MoRh6Ga in P4/mmm; r²SCAN+SOC; cell volume (8 atoms) 111.1 Å³
Ga3Ca4Ge in Pmm2; SevenNet-0 (machine-learned potential); cell volume (8 atoms) 210.5 Å³
TiRh2 in Cmmm; r²SCAN; cell volume (12 atoms) 170.8 Å³; volume per atom 14.23 Å³
TlInI2 in Fm-3m; HSE06+D3; cell volume 562.4 Å³; number of formula units Z 4
ZrHf3 in P-6m2; r²SCAN; cell volume (4 atoms) 90.52 Å³; volume per atom 22.63 Å³
Ta2Mn2SrO9 in Cmc21; PBE+U; cell volume 745.4 Å³; number of formula units Z 4
GaPt2Hf in P63/mmc; r²SCAN+SOC; cell volume 135.5 Å³; number of formula units Z 2; volume per atom 16.94 Å³
MgLi6Te4 in Fd-3m; r²SCAN+rVV10; cell volume (88 atoms) 2239 Å³; volume per atom 25.44 Å³
Nb4AlC3 in P63/mmc; r²SCAN+D4; cell volume 206.2 Å³; number of atoms in the cell 16
MnLiPO5 in C2; r²SCAN+U; cell volume (Z = 4) 342.4 Å³
YNbO4 (yttrium niobate) in P2/c; HSE06; cell volume 145.8 Å³; number of formula units Z 2
Ta3Se2 in I4/mmm; vdW-DF3-opt2; cell volume (10 atoms) 193.0 Å³
Na5YSe2S2 in P21; PET-OMat-S (machine-learned potential); cell volume (20 atoms) 526.4 Å³; volume per atom 26.32 Å³
Ti2GeO6 in P42/mnm; HSE06; cell volume 179.5 Å³; number of atoms in the cell 18; volume per atom 9.974 Å³
Bi2Ir in C2/m; r²SCAN+rVV10; cell volume 308.5 Å³; number of atoms in the cell 12; volume per atom 25.71 Å³
Ni5AuPd2 in Cmmm; EAM (force field); cell volume (16 atoms) 205.5 Å³
AgBaF6 in R-3m; PET-MAD-S 1.6 (machine-learned potential); cell volume (hexagonal axes) 353.9 Å³; number of atoms in the cell 24
CaO2 (calcium peroxide) in Immm; PBEsol; cell volume (Z = 2) 74.95 Å³
MgCu2SiSe3S in Pmn21; r²SCAN+rVV10; cell volume (16 atoms) 332.6 Å³
Ga2Ni2Cr in P4/nmm; r²SCAN; cell volume 486.8 Å³; number of atoms in the cell 40
Na4ZnAs2 in R-3m; PBEsol; cell volume (hexagonal axes) 557.2 Å³; number of formula units Z 3; volume per atom 26.54 Å³
Cs2AgYBr6 in I4/mmm; PBEsol; cell volume 682.4 Å³; number of atoms in the cell 20
α-gallium; RPBE; cell volume (8 atoms) 172.8 Å³
PtTl2Br5Cl in I4mm; r²SCAN; cell volume 540.8 Å³; number of formula units Z 2